First-principles data

monoclinic calcium selenite (#14) / r2SCAN / rms displacement of O along the a axis at 298 K 0.114 Å / r.m.s. amplitude of vibration of oxygen parallel to the b axis at 298 K 0.102 Å / rms vibrational amplitude of oxygen in the c direction at 298 K 0.108 Å